First-principles data

Calculations on chalcopyrite BeSiAs2 with r2SCAN yield a cell volume (16 atoms) of 302.9 Å³ and a volume per atom of 18.93 Å³.
With PBE, we obtain for Pt3Sb (space group I4/mmm) a unit-cell volume of 275.3 Å³ and a number of formula units Z of 4.
With PBEsol, we obtain for rhombohedral Ta2TiNb3 (space group R-3m, no. 166) a cell volume V (hexagonal axes, 18 atoms) of 318.1 Å³.
With PBEsol, we obtain for cubic MgRuPtAl (space group F-43m, no. 216) a volume of the unit cell (Z = 4) of 224.2 Å³.
With HSE12s, we obtain for tetragonal CoPdSi (space group P4/nmm, no. 129) a volume of the unit cell of 73.47 Å³ and a number of formula units Z of 2.
With r2SCAN, we obtain for CuHfVO5 (space group P1) a unit-cell volume of 848.8 Å³ and a number of atoms in the cell of 80.
Calculations on tetragonal LuCo2As2 (space group I4/mmm, no. 139) with SevenNet-l3i5 (machine-learned potential) yield a unit cell volume (Z = 2) of 156.6 Å³.
With PBEsol, we obtain for orthorhombic ordered Ti0.5Zr0.5Se2 (space group Imma, no. 74) a unit cell volume of 552.7 Å³ and a number of atoms in the cell of 24.